Computed values

r²SCAN gives La5YSn3 [P63/mcm] a states at Fermi level with spin-orbit coupling of 0.67 per eV per atom.
r²SCAN predicts that Zr5Bi3P [P63/mcm] has a states at Fermi level with spin-orbit coupling of 0.72 per eV per atom.
r²SCAN predicts that Ba4GeSb [Pnma] has a states at Fermi level with spin-orbit coupling of 0.13 per eV per atom.
r²SCAN predicts that RuIr2Ga3 [Cmmm, no. 65] has a states at Fermi level with spin-orbit coupling of 0.19 per eV per atom.
r²SCAN predicts that HfZn2Sn [P4/mmm, no. 123] has a states at Fermi level with spin-orbit coupling of 0.30 per eV per atom.
r²SCAN predicts that BaAg2Au4 [I4/mmm] has a states at Fermi level with spin-orbit coupling of 0.36 per eV per atom.
r²SCAN predicts that MgPd14Sb [P4/mmm, no. 123] has a states at Fermi level with spin-orbit coupling of 1.03 per eV per atom.
r²SCAN predicts that Ag2Au9Zn [P4/mmm, no. 123] has a states at Fermi level with spin-orbit coupling of 0.30 per eV per atom.
r²SCAN predicts that PtTi3N2 [P63/mmc, no. 194] has a states at Fermi level with spin-orbit coupling of 0.45 per eV per atom and a cohesive energy with spin-orbit coupling of 6.36 eV/atom.
r²SCAN predicts that SrCoIrGe2 [I-4m2, no. 119] has a states at Fermi level with spin-orbit coupling of 0.29 per eV per atom.
r²SCAN predicts that TiTa2Ru [I4/mmm, no. 139] has a states at Fermi level with spin-orbit coupling of 0.63 per eV per atom and a cohesive energy with spin-orbit coupling of 6.82 eV/atom.
r²SCAN+rVV10 predicts that ordered VTe1.5Se0.5 [C2/m, no. 12] has a states at Fermi level with spin-orbit coupling of 0.47 per eV per atom.
r²SCAN predicts that Mn7AuN2 [P4/mmm, no. 123] has a states at Fermi level with spin-orbit coupling of 0.29 per eV per atom.
r²SCAN gives PdAu6Sn [Amm2, no. 38] a states at Fermi level with spin-orbit coupling of 0.36 per eV per atom.
r²SCAN predicts that LaPt2Zn2 [P4/mmm, no. 123] has a states at Fermi level with spin-orbit coupling of 0.46 per eV per atom and a cohesive energy with spin-orbit coupling of 4.29 eV/atom.
r²SCAN+rVV10 gives RaPa2S5 [I4/mcm, no. 140] a states at Fermi level with spin-orbit coupling of 0.47 per eV per atom.